DFT results

| crystal | symmetry | case | functional | remark | result |
|---|---|---|---|---|---|
| VTi2WO8 | Cmmm, no. 65 | - | r²SCAN+D3(BJ) | not the ground state | ΔEf -2.88 eV/atom |
| LaSe2F | Cm, no. 8 | - | r²SCAN | - | effective electron mass at 11° to the a direction 0.21 m0; effective mass of electrons along the crystallographic b axis 0.58 m0; effective mass of electrons at an angle of 11° to the normal of the ab plane 1.1 m0 |
| FeTe6O13 | P-1 | - | r²SCAN+U | - | C45 -0.5 GPa; C46 2.6 GPa; C56 9.8 GPa |
| yttrium oxide fluoride | P2_1/c, no. 14 | holes | r²SCAN+SOC | - | S (900 K, doping 1e+18 cm⁻³) 862 uV/K; S (900 K, doping 1e+19 cm⁻³) 663 uV/K; S (900 K, doping 1e+20 cm⁻³) 465 uV/K; S (900 K, doping 1e+21 cm⁻³) 266 uV/K |